We ran DFT-PBEsol on TiNbN2 (I41/amd, tetragonal) and found that its cell volume (16 atoms) is 158.9 Å³.
We ran DFT-r2SCAN on MgNiN (P4/mmm, tetragonal) and found that its volume of the conventional unit cell is 34.35 Å³, its number of atoms in the cell is 3 and its volume per atom is 11.45 Å³.
We ran MACE-MPA-0 (machine-learned potential) on ZrNbMo2 (Fm-3m) and found that its unit cell volume (16 atoms) is 286.4 Å³.
When Ba2Zn3Sn (Pmm2, orthorhombic) is calculated with DFT-PBEsol, the unit cell volume is 173.5 Å³ and the number of atoms in the cell is 6.
When RbCu4S3 (P4/mmm, tetragonal) is calculated with DFT-r2SCAN, the unit cell volume is 143.6 Å³ and the number of formula units Z is 1.
We ran DFT-HSE06 on AuGaSnSe4 (I-4, tetragonal) and found that its volume of the unit cell (14 atoms) is 377.0 Å³.
When GaAl4As5 (Imm2) is calculated with PET-MAD-S 1.6 (machine-learned potential), the cell volume V (20 atoms) is 458.1 Å³.
When Na5OI2Br (Immm, orthorhombic) is calculated with r²SCAN+rVV10, the volume of the unit cell (18 atoms) is 456.7 Å³.